First-principles data

Within DFT (r2SCAN), the point defect Vac_In× in bixbyite In2O3 (24d site (0.28, 0, 0.25), In-rich conditions) is found to have a formation energy of the unrelaxed defect of 10.41 eV and a ΔM_tot of 1 μ_B.
CoP2 (Pnnm) was studied in DFT (r2SCAN), where its ρλ product along the least favorable axis equals 39.8 ×10⁻¹⁶ Ω m².
Within DFT (r2SCAN), Ba4LaPt3O12 (C2/m) is found to have a shear modulus G of 35.8 GPa, an elastic modulus of 96.2 GPa, a transverse contraction ratio of 0.35, a ρ_calc of 7.74 g/cc, a K of 101 GPa and a universal anisotropy of 0.57.
Within DFT (r2SCAN), the (111) facet of Mg2TaN3 (C2/m) (terminated by MgTaN2 over N, from the bulk band edges) is found to have a valence band maximum below the vacuum level of 4.28 eV.
BeCdGe2As4 (I-4) was studied in DFT (r2SCAN), where its min. optical phonon freq. at Γ (imag. as negative) equals 70.87 cm⁻¹.
Within DFT (r2SCAN), the (210) facet of Nb3Sb (Pm-3n) is found to have an E_surf of 2.16 J m⁻².
Pb4CdS4Te (I4/m) (+1% strain along the [100] axis, no transverse cell relaxation) was studied in DFT (PBEsol) (remark: doubtful), where its hole eff. mass (directional harmonic avg.) equals 0.404 mₑ.
Zr2SiN (R-3m) (on the lattice of Zr2AlN) was studied in r²SCAN+rVV10, where its mean density of states in a window of roughly ±0.2 eV centred on EF equals 0.437 states/eV per atom and its average Fermi velocity equals 5.972 10⁵ m/s.
FeCrF6 (R-3) (at 600 K) was studied in r²SCAN+U, where its frequency at 50% cumulative lattice thermal conductivity equals 82 cm⁻¹ and its frequency at 90% cumulative lattice thermal conductivity equals 310 cm⁻¹.
Within r²SCAN+rVV10, Sm3Ni6Sb5 (P-6) is found to have a formation energy from the elements of -0.67 eV/atom.
Within r²SCAN+rVV10 with HSE06 band edges, a Cr2O3(0001)/BaMg2Sb2(0001) heterostructure is found to have a ΔEv (Cr2O3 relative to BaMg2Sb2) of -2.42 eV and a ΔEc (Cr2O3 relative to BaMg2Sb2) of 0.95 eV.
ScSbSe (P4/nmm) was studied in DFT (r2SCAN), where its single-crystal elastic constant C11 equals 135 GPa, its single-crystal elastic constant C12 equals 42.7 GPa, its single-crystal elastic constant C13 equals 19.8 GPa, its single-crystal elastic constant C33 equals 112 GPa, its single-crystal elastic constant C44 equals 25.4 GPa and its single-crystal elastic constant C66 equals 65.1 GPa.
Within r²SCAN+U, Pb2CdNpO6 (P2_1/c) is found to have a magnitude of the spin contribution to the neptunium magnetic moment in the presence of SOC of 0.93 μ_B.
K2CdGe (Cmcm) (on the lattice of K2CdSn) was studied in DFT (r2SCAN), where its mean nearest-neighbor separation equals 3.167 Å and its average Ge-site bond length (2 nearest neighbors) equals 2.642 Å.
The point defect Ba_Cs in Cs2Sn(NH2)6 (P-3) was studied in r²SCAN+rVV10 with HSE06 band edges, where its ε(+1/-1) − Ev equals 3.77 eV and its Ec − ε(+1/-1) equals 0.47 eV.
BaAg3Ge (I4mm) was studied in PET-OMAD-S (machine-learned potential), where its formation energy from the elements equals -0.24 eV/atom.
Within DFT (r2SCAN), Cu2BeGeS4 (I-42m) is found to have a specific heat capacity at 300 K of 0.519 kJ/(kg K).
GaN covered by amorphous Al0.7Sm0.3O1.5 was studied in r²SCAN with hybrid band edges (remark: a learned potential made the glass; 4f levels left out), where its hole barrier height equals 1.275 eV.
Within GAM, the (100) facet of LaCuIn3 (I4mm) (4.5 Å thick film) (remark: doubtful) is found to have a mean density of states in a window of roughly ±0.2 eV centred on EF of 0.869 states/eV per atom.
Within hybrid DFT (HSE06), the (H_i + Vac_Ga) complex in zinc-blende GaAs (remark: v_Ga–H_i can rearrange into a lower defect; another spin is within 0.1 eV) is found to have a magnetic moment (q = 0) of 2 μ_B.
Within DFT (r2SCAN), Mg3PtGa (P2_1/c) is found to have a density of states at the Fermi level of 0.32 per eV per atom.
Within r²SCAN+U and HSE06, Ti2VO4 (Fdd2) (remark: signs depend on the cell's orientation) is found to have a piezoelectric constant e15 of 0.10 C m⁻², a piezoelectric constant e24 of 0.05 C m⁻², a piezoelectric constant e31 of 0.24 C m⁻², a piezoelectric constant e32 of 0.17 C m⁻² and a piezoelectric constant e33 of 0.48 C m⁻².
Within r²SCAN+rVV10, Ti2GaN(0001)/hexagonal BN(0001) is found to have a minimum interfacial distance of 2.21 Å and an interface dipole potential step ΔV of 1.73 eV.
CuInW2O8 (C2/c) was studied in DFT (r2SCAN), where its bulk modulus equals 137 GPa.